hexagonal Y₆CuSb₂ (P6̄2m, #189) by r²SCAN+rVV10 → energy above hull (E_hull) 0.0 meV atom⁻¹, cohesive energy 4.69 eV atom⁻¹, electronic DOS g(E_F) 0.64 per eV per atom, band value of the electronic specific heat coefficient 13.59 mJ/(mol K²), D_calc 5.71 g/cm3, formation enthalpy with spin-orbit coupling -0.715 eV atom⁻¹
tetragonal SrTcPH (P4/nmm, #129) by r²SCAN → energy above hull (E_hull) 0.0 meV atom⁻¹, cohesive energy 4.25 eV atom⁻¹, electronic DOS g(E_F) 0.42 per eV per atom, band value of the electronic specific heat coefficient 3.92 mJ/(mol K²), D_calc 5.20 g/cm3
monoclinic Y₂Ni₆Ga (C2/m, #12) by r²SCAN → energy above hull (E_hull) 59 meV atom⁻¹, cohesive energy 4.71 eV atom⁻¹, electronic DOS g(E_F) 0.53 per eV per atom, band value of the electronic specific heat coefficient 11.16 mJ/(mol K²), D_calc 7.67 g/cm3
monoclinic NiZrSe₂ (P2/m, #10) by r²SCAN → energy above hull (E_hull) 97 meV atom⁻¹, cohesive energy 4.94 eV atom⁻¹, electronic DOS g(E_F) 0.11 per eV per atom, band value of the electronic specific heat coefficient 1.04 mJ/(mol K²), D_calc 6.59 g/cm3
orthorhombic Pt₅Cu₂In (Pbam, #55) by r²SCAN → energy above hull (E_hull) 45 meV atom⁻¹, cohesive energy 5.09 eV atom⁻¹, electronic DOS g(E_F) 0.52 per eV per atom, band value of the electronic specific heat coefficient 9.84 mJ/(mol K²), D_calc 16.9 g/cm3, formation enthalpy with spin-orbit coupling -0.241 eV atom⁻¹
trigonal K₃Ag₂NiCl₉ (P3̄m1, #164) by r²SCAN+U+rVV10 → energy above hull (E_hull) 35 meV atom⁻¹, electronic DOS g(E_F) 0.25 per eV per atom, band value of the electronic specific heat coefficient 8.7 mJ/(mol K²), D_calc 3.24 g/cm3
orthorhombic Co₄Ni₃Pt (Pmma, #51) by r²SCAN → energy above hull (E_hull) 27 meV atom⁻¹, cohesive energy 4.86 eV atom⁻¹, electronic DOS g(E_F) 0.63 per eV per atom, band value of the electronic specific heat coefficient 11.76 mJ/(mol K²), D_calc 11.08 g/cm3, formation enthalpy with spin-orbit coupling -0.042 eV atom⁻¹
tetragonal VPd₆Sb (P4/mmm, #123) by r²SCAN → energy above hull (E_hull) 27 meV atom⁻¹, cohesive energy 4.30 eV atom⁻¹, electronic DOS g(E_F) 0.57 per eV per atom, band value of the electronic specific heat coefficient 10.72 mJ/(mol K²), D_calc 10.92 g/cm3, formation enthalpy with spin-orbit coupling -0.321 eV atom⁻¹
tetragonal CaSc₃Ga₄ (P4/mmm, #123) by r²SCAN → energy above hull (E_hull) 84 meV atom⁻¹, cohesive energy 3.75 eV atom⁻¹, electronic DOS g(E_F) 0.43 per eV per atom, band value of the electronic specific heat coefficient 8.08 mJ/(mol K²), D_calc 4.76 g/cm3
orthorhombic TiW₄B₆ (Cmmm, #65) by r²SCAN → energy above hull (E_hull) 10 meV atom⁻¹, cohesive energy 7.27 eV atom⁻¹, electronic DOS g(E_F) 0.33 per eV per atom, band value of the electronic specific heat coefficient 8.5 mJ/(mol K²), D_calc 13.03 g/cm3, formation enthalpy with spin-orbit coupling -0.553 eV atom⁻¹
monoclinic Nb₄Pt (C2/m, #12) by r²SCAN → energy above hull (E_hull) 127 meV atom⁻¹, cohesive energy 6.54 eV atom⁻¹, electronic DOS g(E_F) 0.76 per eV per atom, band value of the electronic specific heat coefficient 9.00 mJ/(mol K²), D_calc 10.92 g/cm3, formation enthalpy with spin-orbit coupling -0.261 eV atom⁻¹
hexagonal YCuO₃ (P6₃cm, #185) by r²SCAN → energy above hull (E_hull) 70 meV atom⁻¹, cohesive energy 5.54 eV atom⁻¹, electronic DOS g(E_F) 0.15 per eV per atom, band value of the electronic specific heat coefficient 1.75 mJ/(mol K²), D_calc 5.46 g/cm3
orthorhombic MgAgCd₂ (Pmmn, #59) by r²SCAN → energy above hull (E_hull) 0.0 meV atom⁻¹, cohesive energy 1.80 eV atom⁻¹, electronic DOS g(E_F) 0.26 per eV per atom, band value of the electronic specific heat coefficient 2.44 mJ/(mol K²), D_calc 7.63 g/cm3
rhombohedral palladium diselenide (PdSe₂) (R3̄m, #166) by r²SCAN+rVV10 → energy above hull (E_hull) 19 meV atom⁻¹, cohesive energy 3.59 eV atom⁻¹, electronic DOS g(E_F) 0.33 per eV per atom, band value of the electronic specific heat coefficient 2.34 mJ/(mol K²), D_calc 6.98 g/cm3; vs experimental value: PdSe2 (distorted pyrite-type orthorhombic, Pbca): density = 6.77 g/cm³
orthorhombic Ni₃Cu₃Ga₂ (Pmmm, #47) by r²SCAN → energy above hull (E_hull) 12 meV atom⁻¹, cohesive energy 4.14 eV atom⁻¹, electronic DOS g(E_F) 0.29 per eV per atom, band value of the electronic specific heat coefficient 5.36 mJ/(mol K²), D_calc 9.13 g/cm3
monoclinic Cu₂SbBr₆ (C2/m, #12) by r²SCAN+U+rVV10 → energy above hull (E_hull) 57 meV atom⁻¹, electronic DOS g(E_F) 0.38 per eV per atom, band value of the electronic specific heat coefficient 8.01 mJ/(mol K²), D_calc 4.63 g/cm3, formation enthalpy with spin-orbit coupling -0.498 eV atom⁻¹
tetragonal Rh₆IrCu (P4/mmm, #123) by r²SCAN → energy above hull (E_hull) 31 meV atom⁻¹, cohesive energy 5.44 eV atom⁻¹, electronic DOS g(E_F) 1.27 per eV per atom, band value of the electronic specific heat coefficient 24.00 mJ/(mol K²), D_calc 13.36 g/cm3, formation enthalpy with spin-orbit coupling 0.015 eV atom⁻¹
monoclinic YSn₃Se₆ (P2₁/m, #11) by r²SCAN+rVV10 → energy above hull (E_hull) 70 meV atom⁻¹, cohesive energy 3.92 eV atom⁻¹, electronic DOS g(E_F) 0.28 per eV per atom, band value of the electronic specific heat coefficient 6.5 mJ/(mol K²), D_calc 5.87 g/cm3, formation enthalpy with spin-orbit coupling -0.816 eV atom⁻¹
La2Ir3AuSn4 (P-4m2) by r²SCAN → energy above hull (E_hull) 47 meV atom⁻¹, cohesive energy 5.22 eV atom⁻¹, electronic DOS g(E_F) 0.55 per eV per atom, band value of the electronic specific heat coefficient 12.9 mJ/(mol K²), D_calc 11.24 g/cm3, formation enthalpy with spin-orbit coupling -0.645 eV atom⁻¹
orthorhombic Y₂RhAuGa₄ (Amm2, #38) by r²SCAN → energy above hull (E_hull) 44 meV atom⁻¹, cohesive energy 4.36 eV atom⁻¹, electronic DOS g(E_F) 0.37 per eV per atom, band value of the electronic specific heat coefficient 6.96 mJ/(mol K²), D_calc 8.48 g/cm3, formation enthalpy with spin-orbit coupling -0.815 eV atom⁻¹
Y2VPt9 (P4/mmm) by r²SCAN → energy above hull (E_hull) 12 meV atom⁻¹, cohesive energy 6.20 eV atom⁻¹, electronic DOS g(E_F) 0.66 per eV per atom, band value of the electronic specific heat coefficient 18.8 mJ/(mol K²), D_calc 16.77 g/cm3, formation enthalpy with spin-orbit coupling -0.833 eV atom⁻¹
NdZnSn (P63/mmc) by r²SCAN (remark: 4f levels left out) → energy above hull (E_hull) 0.0 meV atom⁻¹, electronic DOS g(E_F) 0.18 per eV per atom, band value of the electronic specific heat coefficient 1.26 mJ/(mol K²), D_calc 7.33 g/cm3, formation enthalpy with spin-orbit coupling -0.739 eV atom⁻¹
AmIrIn (P-62m) by r²SCAN → energy above hull (E_hull) 0.0 meV atom⁻¹, cohesive energy 4.53 eV atom⁻¹, electronic DOS g(E_F) 0.79 per eV per atom, band value of the electronic specific heat coefficient 5.58 mJ/(mol K²), D_calc 13.89 g/cm3, formation enthalpy with spin-orbit coupling -0.626 eV atom⁻¹
Ba8Bi5As (I-4) by r²SCAN+rVV10 → energy above hull (E_hull) 35 meV atom⁻¹, cohesive energy 3.58 eV atom⁻¹, electronic DOS g(E_F) 1.00 per eV per atom, band value of the electronic specific heat coefficient 32.9 mJ/(mol K²), D_calc 6.40 g/cm3, formation enthalpy with spin-orbit coupling -1.212 eV atom⁻¹
rhombohedral Cu₂NiCr₃Se₈ (R3̄m, #166) by r²SCAN → energy above hull (E_hull) 13 meV atom⁻¹, cohesive energy 3.68 eV atom⁻¹, electronic DOS g(E_F) 0.31 per eV per atom, band value of the electronic specific heat coefficient 10.1 mJ/(mol K²), D_calc 5.91 g/cm3
monoclinic Ti₆Nb₂V (C2/m, #12) by r²SCAN → energy above hull (E_hull) 58 meV atom⁻¹, cohesive energy 5.02 eV atom⁻¹, electronic DOS g(E_F) 1.20 per eV per atom, band value of the electronic specific heat coefficient 25.47 mJ/(mol K²), D_calc 5.59 g/cm3
hexagonal Y₁₀RuZn₃ (P6₃/mmc, #194) by r²SCAN → energy above hull (E_hull) 14 meV atom⁻¹, cohesive energy 3.95 eV atom⁻¹, electronic DOS g(E_F) 0.78 per eV per atom, band value of the electronic specific heat coefficient 25.9 mJ/(mol K²), D_calc 5.24 g/cm3
tetragonal Fe₂NiAl (P4/mmm, #123) by r²SCAN → energy above hull (E_hull) 82 meV atom⁻¹, cohesive energy 4.65 eV atom⁻¹, electronic DOS g(E_F) 0.71 per eV per atom, band value of the electronic specific heat coefficient 6.68 mJ/(mol K²), D_calc 6.93 g/cm3
tetragonal Ni₂CuGa (P4/mmm, #123) by r²SCAN → energy above hull (E_hull) 0.0 meV atom⁻¹, cohesive energy 4.27 eV atom⁻¹, electronic DOS g(E_F) 0.28 per eV per atom, band value of the electronic specific heat coefficient 2.60 mJ/(mol K²), D_calc 9.20 g/cm3
tetragonal AgAu₂ (I4₁/amd, #141) by r²SCAN → energy above hull (E_hull) 1 meV atom⁻¹, cohesive energy 3.30 eV atom⁻¹, electronic DOS g(E_F) 0.27 per eV per atom, band value of the electronic specific heat coefficient 1.92 mJ/(mol K²), D_calc 15.96 g/cm3, formation enthalpy with spin-orbit coupling -0.063 eV atom⁻¹
G-phase Sc₆Ni₇Al₁₆ by r²SCAN → energy above hull (E_hull) 12 meV atom⁻¹, cohesive energy 4.58 eV atom⁻¹, electronic DOS g(E_F) 0.54 per eV per atom, band value of the electronic specific heat coefficient 37.1 mJ/(mol K²), D_calc 4.24 g/cm3
hexagonal HoCuGe (P6₃mc, #186) by r²SCAN → energy above hull (E_hull) 0.0 meV atom⁻¹, electronic DOS g(E_F) 0.13 per eV per atom, band value of the electronic specific heat coefficient 0.93 mJ/(mol K²), D_calc 9.05 g/cm3